We ran r2SCAN on cobalt monogermanide (Pnma) (spin polarisation off) and found that its density is 8.52 g/cm³, its cohesive energy is 4.35 eV/atom and its states at Fermi level is 0.73 per eV per atom. Experiment gives CoGe (Ni3Sn4 type, C2/m) a density of 8.24 g/cm³ (pycnometric). We ran r²SCAN+rVV10 on ZnGaSiAs3 (Cm) and found that its density is 4.95 g/cm³, its energy above competing phases is 19 meV/atom and its cohesive energy is 3.43 eV/atom. We ran r2SCAN on Mn4FeIr3N (P4/mmm) and found that its density is 12.76 g/cm³, its energy above competing phases is 79 meV/atom, its cohesive energy is 5.24 eV/atom and its states at Fermi level is 0.51 per eV per atom. When CsCuSCl5 (C2/c) is calculated with r²SCAN+rVV10, the density is 3.11 g/cm³, the energy above competing phases is 68 meV/atom and the cohesive energy is 2.80 eV/atom. We ran r2SCAN on lithium orthotantalate (C2/m) and found that its density is 5.92 g/cm³ and its cohesive energy is 5.66 eV/atom. When NiFeSiO4 (Imma) is calculated with r2SCAN, the density is 5.10 g/cm³, the cohesive energy is 5.60 eV/atom and the states at Fermi level is 0.25 per eV per atom. When rubidium orthoborate (P63/m) is calculated with PBE, the density is 2.70 g/cm³, the energy above competing phases is -97 meV/atom and the cohesive energy is 4.42 eV/atom. When Cu2InVS4 (P2) is calculated with r2SCAN, the density is 3.55 g/cm³, the energy above competing phases is 110 meV/atom and the cohesive energy is 4.01 eV/atom.